We ran HSE on Gd(NO3)(OH)2 in P21, No. 4 (at the r2SCAN+rVV10 geometry) and found that its calculated smallest direct band-gap energy Eg,dir is 5.60 eV.
When Rb3LiOsO4 in C2/c, No. 15 is calculated with r²SCAN, the average volume per atom is 18.2 A^3/atom.
We ran HSE on PaI5Br in Imm2, No. 44 and found that its magnitude of the largest Pa magnetic moment within atomic spheres is 0.18 Bohr magnetons.
When AgPuF5 in C2/c is calculated with r²SCAN, the magnetic moment at the Pu site is 3.49 Bohr magnetons.
When Cl on the O site (Cl_O) in C11H10O3 in P21, No. 4 (2a site at (0.13, 0.5, 0.02)) is calculated with r²SCAN+rVV10 with HSE06 band edges, the 0–0 transition energy for electron capture starting from charge state +1 is 2.25 eV, the Franck–Condon relaxation energy on electron trapping by the +1 charge state is 0.25 eV, the mean phonon energy ħω for electron capture at q = +1 is 106 meV, the classical activation energy for non-radiative electron capture by a centre of charge +1 is 3.94 eV, the PL band maximum ħω_max for radiative capture of a CBM electron in charge state +1 is 2.00 eV and the emission FWHM at 300 K for electron capture in charge state +1 is 0.39 eV.
When CaSc5Pt6 in Cmmm, No. 65 is calculated with r²SCAN, the reflectance dip wavelength is 400 nm and the dip reflectance is 19 %.
When the GaAs/amorphous ZrO2 interface is calculated with dielectric-dependent PBE0 (remark: a learned potential made the glass; this method failed its lab check), the calculated insulator band gap is 5.448 eV.
We ran r²SCAN on LaCoCuGe2 in I-4m2, No. 119 and found that its magnetic moment per atom is 0.35 μB per atom.